Calculated properties

RuErGe (#62)
functional: DFT (r2SCAN)
electric field gradient (EFG) Vzz at ruthenium nuclei: 5.87 ×10²¹ V/m²
EFG asymmetry (Ru): 0.22
magnitude of the Ru quadrupole coupling constant: 65.3 MHz
Ru NQR frequency ν_NQR (highest line): 19.4 MHz
electric field gradient (EFG) Vzz at germanium nuclei: 5.86 ×10²¹ V/m²
EFG asymmetry (Ge): 0.11

EuPd2Sn2 (P4/nmm)
functional: DFT (r2SCAN)
N(EF) including spin-orbit coupling: 0.83 per eV per atom

Y2PmLi3S6 (#12)
functional: DFT (r2SCAN)
E_f: -2.1 eV atom⁻¹

Pnma HfSi (001) on R-3m Ge4As2Te7 (0001)
functional: r2SCAN+rVV10 with HSE06 band edges
remark: this method failed a lab check: a barrier's change between two metals on one substrate
hole injection barrier: 0.06 eV